First-principles data

With DFT (r2SCAN), we obtain for cubic perovskite CsHgF3 a calculated direct gap Eg,dir of 3.308 eV.

With DFT (PBEsol), we obtain for rhombohedral sodium azide (at a pressure of 3 GPa) a calculated direct gap Eg,dir of 4.308 eV.

With HSE06@PBE, we obtain for rock-salt barium monoselenide (biaxial ε∥ = +1%, (001) plane) a calculated direct gap Eg,dir of 2.961 eV. In experiments on unstrained BaSe (NaCl type, Fm-3m), the smallest direct gap is 3.66 eV (single crystal, 2 K, direct gap at X point).

Calculations on ordered Si0.5Ge0.5O2 (Cmmm) with HSE06@PBE yield a calculated direct gap Eg,dir of 5.047 eV.